With CHGNet 0.3.0 (machine-learned potential), we obtain for Cd4Se3S [P-43m, #215] a cell volume (8 atoms) of 232.0 Å³.